Task: estimate the r²SCAN+U+rVV10 result for Cl12 Fe3 K1 in R3c, No. 161.
Answer: Fe 3d partial density of states at the Fermi level per eV per Fe atom 0.14 and Cl 3p partial density of states at the Fermi level per eV per Cl atom 0.43

Task: estimate the r²SCAN+rVV10 result for Ag2 Ba1 P2 Sr1 in P-3m1, No. 164 (absolute temperature 600 K).
Answer: frequency ω at which the normalized cumulative κL of 100 nm grains reaches 50% 65 cm^-1 and frequency ω at which the normalized cumulative κL of 100 nm grains reaches 90% 124 cm^-1

Q: What does r2SCAN give for Ce1 K1 P2 S6 in P2_1/c, No. 14?
A: The nearest-neighbour bond length d(P–S) is 2.00 Å, the nearest-neighbour bond length d(Ce–S) is 2.99 Å and the nearest-neighbour bond length d(K–S) is 3.24 Å.

Q: What does r2SCAN give for Ac1 Ni1 Zn2 in Cmcm, No. 63?
A: The lowest plasma frequency ωp along any direction is 3.01 eV, the maximum plasma frequency over all directions is 5.03 eV, the ωp,a is 5.03 eV, the plasma frequency for light polarized along b is 3.01 eV, the Drude plasma frequency for E ∥ c is 4.01 eV and the root mean square Fermi velocity is 5.28 10⁵ m/s.

Task: estimate the r2SCAN result for the Ta 4f core level of N2 Ta1 Ti1 in P4/mmm, No. 123 (reference: tantalum, in space group 229).
Answer: electron binding energy with the Fermi level taken as zero 23.93 eV, binding energy shift ΔEB 2.33 eV, initial-state shift 2.41 eV and final-state screening contribution to the chemical shift -0.08 eV

Task: estimate the r²SCAN + spin-orbit coupling result for Ge2 In3 Mn1 Sc3 in P-62m, No. 189.
Answer: scandium orbital moment m_orb for S ∥ c -0.003 μ_B and orbital moment of Sc for a-axis magnetisation 0.000 μ_B

Q: What does r2SCAN give for Ag2 Al4 La3 in C2/m, No. 12?
A: The absorption cross section per unit volume of a small sphere in water from 400 to 700 nm is 17 μm²/μm³ and the absorption cross section per unit volume of a small sphere in water from 700 to 1350 nm is 4.6 μm²/μm³.

Q: What does HSE06 give for Al3 Ga1 Ge2 W3 in C2, No. 5?
A: The average DOS within approximately ±0.2 eV of the Fermi level is 0.219 states/eV per atom.

Q: What does PBEsol give for Ag4 Ca1 Mg2 Sr1 in Pmm2, No. 25 (biaxial ε∥ = +2.4%, (010) plane)?
A: The average DOS within approximately ±0.2 eV of the Fermi level is 0.451 states/eV per atom, the strain-induced change in total energy is 5.780 meV atom⁻¹ and the half-trace of the in-plane stress tensor (compression negative) is 1.689 GPa.

Task: estimate the derived from VASP (r²SCAN) and from the RPA on formation and cohesion (on r²SCAN's orbitals) result for Pd4 Sc3 Sn1 in Im-3m, No. 229.
Answer: RPA formation energy minus that of the density functional -0.022 eV per atom

Q: What does r2SCAN give for Al1 Co4 Ge3 Ta4 in P-43m, No. 215?
A: The shear modulus μ is 90 GPa and the tensile modulus is 235 GPa.

Q: What does r²SCAN with HSE06 band edges give for Al at the Mg position in Mg6 O8 Ti1 in Fm-3m, No. 225 (at the defect's most favorable μ limit)?
A: The formation energy (EF = Eg/2) is -0.56 eV.

Q: What does r2SCAN give for Re1 Si4 W7 in P4/mmm, No. 123?
A: The volumetric mass density is 15.07 g/cm³, the E_hull (compound itself excluded from the hull) is 28 meV atom⁻¹, the cohesive energy (E_coh) is 6.99 eV per atom and the density of states at the Fermi level is 0.22 per eV per atom.

Task: estimate the r2SCAN result for Mo1 Ru2 V8 in C2/m, No. 12.
Answer: ⟨ε2^inter⟩ (800–2500 nm) 51

Task: estimate the r2SCAN result for Co6 Fe5 Si1 in Immm, No. 71.
Answer: N(EF) 0.29 per eV per atom

Q: What does r2SCAN give for C3 N1 O2 Zr6 in C2/m, No. 12?
A: The nearest-neighbour bond length d(Zr–C) is 2.26 Å, the nearest-neighbour bond length d(Zr–N) is 2.31 Å and the nearest-neighbour bond length d(Zr–O) is 2.38 Å.

Q: What does r²SCAN+rVV10 give for interstitial Ag in Mg30SnTe32 in P-43m?
A: The binding energy of an extra silver atom to the host lattice is 1.00 eV, the V(host + one Ag atom) − V(host) is 24.6 Å³ and the ΔM_tot of the cell on adding one Ag atom is 1 μ_B.

Q: What does r2SCAN give for Mo1 Nb4 Ta3 in P4/mmm, No. 123?
A: The absorption cross section per unit volume of a small sphere in water from 400 to 700 nm is 13 μm²/μm³ and the absorption cross section per unit volume of a small sphere in water from 700 to 1350 nm is 5.2 μm²/μm³.

Q: What does r2SCAN give for Sb1 Sc6 Se3 Si2 in C2/m, No. 12?
A: The L* (CIELAB colour) is 69, the color coordinate a* is 4, the CIELAB b* is 1 and the CIELAB chroma C* is 4.

Q: What does r²SCAN shifted to the HSE06 gap give for F6 Fr2 K1 Sc1 in Fm-3m, No. 225?
A: The direct optical absorption onset E_onset at 10 μm⁻¹ is 9.07 eV, the coefficient of direct absorption for 589 nm light is 0.00 per μm and the ideal PCE at 0.5 μm absorber thickness (direct transitions only) is 0.0 %.

Task: estimate the r²SCAN+rVV10 result for Fr2 Hg3 S8 Sn2 in P-1, No. 2.
Answer: average Bader volume per Fr atom 42.1 Å³, average Bader volume per Hg atom 25.2 Å³, average Bader volume per Sn atom 17.9 Å³ and average Bader volume per S atom 30.9 Å³

Task: estimate the r2SCAN result for V3Fe3Al2 in R3m.
Answer: net magnetization 0.37 μB/atom

Q: What does r2SCAN give for Ba2 Pd1 Pt1 Zn6 in Fm-3m, No. 225?
A: The R(450 nm) is 53 %, the R(550 nm) is 44 %, the R(633 nm) is 41 % and the R(650 nm) is 41 %.

Q: What does r2SCAN give for As1 O2 Sc2 in I4/mmm, No. 139?
A: The As 4s orbital occupancy per atom is 1.8, the occupied As 4s band center relative to the Fermi level is -10.15 eV, the As 4p orbital occupancy per atom is 3.9, the occupied As 4p band center relative to the Fermi level is -1.86 eV, the Sc 3d orbital occupancy per atom is 1.3 and the occupied Sc 3d band center relative to the Fermi level is -4.30 eV.